First-principles data

PbSbO2Br (Cmcm) by r2SCAN+rVV10 → cell volume V 393.0 Å³, number of formula units Z 4
CaO$_{5}$Sc$_{2}$Sr (#11) by r2SCAN meta-GGA → cell volume V 469.1 Å³, number of atoms in the cell 36
Al$_{2}$As$_{5}$Ga$_{3}$ (#119) by r2SCAN meta-GGA → cell volume V 456.0 Å³, number of formula units Z 2, volume per atom 22.80 Å³
Co$_{2}$Mn$_{3}$ (#12) by DFT (PBEsol) (remark: not the ground state; doubtful) → cell volume V 102.1 Å³, number of formula units Z 2
Al$_{2}$AsSb (#156) by PET-OMat-S+D3(BJ) (machine-learned potential) → cell volume V 207.0 Å³, number of formula units Z 2
AlCuO$_{2}$ (#156) by DFT (PBE) → cell volume V (Z = 1) 45.77 Å³
CsTc$_{3}$Te$_{3}$ (#176) by DFT (PBEsol) → cell volume V 387.9 Å³, number of formula units Z 2
rock salt LaS by r2SCAN+D3 → cell volume V (Z = 4) 201.1 Å³, volume per atom 25.14 Å³
CaPtSi (#198) by r2SCAN meta-GGA → cell volume V 255.4 Å³, number of formula units Z 4
AlN$_{4}$ScY$_{2}$ (#160) by r2SCAN meta-GGA → cell volume V (hexagonal axes) 293.7 Å³, number of formula units Z 3
CoFe$_{5}$MnPt (#123) by DFT (PBEsol) (remark: doubtful) → cell volume V 91.49 Å³, number of atoms in the cell 8
Cd2Sc2O5 (Imma) by r2SCAN meta-GGA → cell volume V (144 atoms) 1882 Å³
LaYAl2O6 (R32) by SCAN → cell volume V (hexagonal axes) 314.4 Å³, number of formula units Z 3
BiPtRhIrO6 (C2) by r2SCAN meta-GGA → cell volume V (Z = 2) 281.8 Å³
BaCu$_{2}$Si$_{2}$ (#139) by r2SCAN meta-GGA → cell volume V (10 atoms) 188.5 Å³
Ba6Sb3O (Cmc21) by r2SCAN+rVV10 → cell volume V 1749 Å³, number of formula units Z 4
Ag$_{3}$HfS$_{4}$Tl (#215) by r2SCAN meta-GGA → cell volume V 245.2 Å³, number of atoms in the cell 9
Ga$_{2}$Ir$_{7}$La$_{3}$ (#166) by r2SCAN meta-GGA → cell volume V (hexagonal axes) 659.9 Å³, number of formula units Z 3
ordered Si$_{0.75}$Ge$_{0.25}$ (#5) by GFN1-xTB (tight binding) → cell volume V 499.0 Å³, number of atoms in the cell 24
Fe$_{2}$MgO$_{4}$ (#141) by SevenNet-l3i5 (machine-learned potential) (remark: doubtful) → cell volume V (Z = 4) 312.1 Å³
S$_{5}$TaV (#107) by DFT (PBE) → cell volume V (14 atoms) 448.1 Å³, volume per atom 32.01 Å³
Se$_{8}$Sn$_{3}$Zr (#10) by r2SCAN+D3(BJ) → cell volume V (12 atoms) 314.6 Å³
Mo$_{2}$RhTi$_{2}$ (#139) by PET-OMat-S (machine-learned potential) → cell volume V 154.6 Å³, number of formula units Z 2
hexagonal Cr$_{5}$Si$_{3}$ by r2SCAN+rVV10 → cell volume V (16 atoms) 198.2 Å³
ILuNa$_{2}$O$_{6}$ (#14) by DFT (PBE) → cell volume V 254.6 Å³, number of formula units Z 2
ordered Zr$_{0.8}$Ti$_{0.2}$O (#157) by r2SCAN+U → cell volume V (30 atoms) 373.2 Å³
C$_{3}$GeSi (#8) by DFT (PBEsol) → cell volume V (20 atoms) 204.9 Å³
VWO4 (Pbcn) by r2SCAN+U → cell volume V 254.9 Å³, number of formula units Z 4
As$_{2}$Se$_{3}$ (#18) by r2SCAN+D4 → cell volume V (Z = 2) 287.4 Å³
HfS$_{6}$VZr (#149) by rVV10 → cell volume V 191.1 Å³, number of formula units Z 1, volume per atom 21.24 Å³
CoFeMnPd (#47) by SevenNet-l3i5 (machine-learned potential) (remark: doubtful: it relaxed to a cell whose proportions differ from the given one's by over 8%) → cell volume V (Z = 1) 53.16 Å³
InNaSn$_{2}$ (#19) by r2SCAN meta-GGA → cell volume V 479.7 Å³, number of formula units Z 4